orthorhombic CsMnVF6 (cesium manganese vanadium fluoride) in Imma / r²SCAN+U / largest altermagnetic splitting: 0.40 eV / mean altermagnetic splitting: 0.055 eV / lead of the best altermagnetic order over the best other: 0.0 meV per magnetic atom